{"compound": "ScNi₄Si", "space_group": "Cmmm, #65", "method": "r2SCAN", "resistivity at 300 K [μΩ cm]": 15.0}
{"compound": "Y₂Ir₂Zn", "space_group": "Immm, #71", "method": "PBEsol", "resistivity at 300 K [μΩ cm]": 27.2}